barium selenate (space group I4_1/a) | r2SCAN meta-GGA | elastic constant (C11): 106 GPa | elastic constant (C12): 49.5 GPa | elastic constant (C13): 48.4 GPa | elastic constant (C33): 93.3 GPa | elastic constant (C44): 28.6 GPa | elastic constant (C66): 24.2 GPa
SrCu3O4 (space group Cmmm) | r2SCAN meta-GGA | elastic constant (C44): 16.8 GPa | elastic constant (C55): 20.6 GPa | elastic constant (C66): 72.2 GPa
Sr3Mg3In8 (space group Immm) | r2SCAN meta-GGA | elastic constant (C44): 30.1 GPa | elastic constant (C55): 25.5 GPa | elastic constant (C66): 34.7 GPa
Sc4TiGa5 (space group P4/mmm) | r2SCAN meta-GGA (remark: elastically unstable) | elastic constant (C11): 92.5 GPa | elastic constant (C12): 97.7 GPa | elastic constant (C13): 74.0 GPa | elastic constant (C33): 112 GPa | elastic constant (C44): 71.5 GPa | elastic constant (C66): 76.3 GPa
Ti6AgBi2 (space group P-62m) | r2SCAN meta-GGA | elastic constant (C11): 165 GPa | elastic constant (C12): 103 GPa | elastic constant (C13): 76.2 GPa | elastic constant (C33): 123 GPa | elastic constant (C44): 57.1 GPa
C5H8N4O4 (space group Cc) | r2SCAN+rVV10 | elastic constant (C44): 9.9 GPa | elastic constant (C55): 12.3 GPa | elastic constant (C66): 12.4 GPa | elastic constant (C15): 7.5 GPa | elastic constant (C25): 0.9 GPa | elastic constant (C35): 9.1 GPa
LaZrGe3 (space group P63/mmc) | r2SCAN meta-GGA | elastic constant (C11): 192 GPa | elastic constant (C12): 61.5 GPa | elastic constant (C13): 47.7 GPa | elastic constant (C33): 157 GPa | elastic constant (C44): 54.8 GPa
BaLa2MgO5 (space group Immm) | r2SCAN meta-GGA | elastic constant (C44): 39.4 GPa | elastic constant (C55): 79.2 GPa | elastic constant (C66): 33.7 GPa
AgZrTiS4 (space group Imm2) | r2SCAN meta-GGA | elastic constant (C11): 108 GPa | elastic constant (C12): 54.1 GPa | elastic constant (C13): 61.6 GPa | elastic constant (C22): 137 GPa | elastic constant (C23): 71.9 GPa | elastic constant (C33): 95.2 GPa
ScHfZr6 (space group Amm2) | r2SCAN meta-GGA | elastic constant (C11): 162 GPa | elastic constant (C12): 58.5 GPa | elastic constant (C13): 58.6 GPa | elastic constant (C22): 160 GPa | elastic constant (C23): 54.2 GPa | elastic constant (C33): 160 GPa
PrAsO4 (space group I41/a) | r2SCAN meta-GGA | elastic constant (C16): -28.7 GPa
PdTe2O5 (space group C2/c) | r2SCAN+rVV10 | elastic constant (C11): 110 GPa | elastic constant (C12): 32.0 GPa | elastic constant (C13): 23.9 GPa | elastic constant (C22): 84.5 GPa | elastic constant (C23): 25.0 GPa | elastic constant (C33): 68.5 GPa
TmMoO4Br (space group P-1) | r2SCAN meta-GGA | elastic constant (C45): 1.3 GPa | elastic constant (C46): 1.6 GPa | elastic constant (C56): 5.2 GPa
Ni7Si8 (space group P2/m) | r2SCAN meta-GGA | elastic constant (C44): 82.7 GPa | elastic constant (C55): 74.4 GPa | elastic constant (C66): 99.6 GPa | elastic constant (C15): 12.1 GPa | elastic constant (C25): -1.3 GPa | elastic constant (C35): 19.6 GPa
Cu5Au4Al (space group P-1) | r2SCAN meta-GGA | elastic constant (C44): 41.5 GPa | elastic constant (C55): 41.9 GPa | elastic constant (C66): 32.2 GPa | elastic constant (C14): 15.0 GPa | elastic constant (C15): 11.6 GPa | elastic constant (C16): -13.5 GPa
Bi2CoSnO6 (space group P21/c) | r2SCAN+U | elastic constant (C46): 1.6 GPa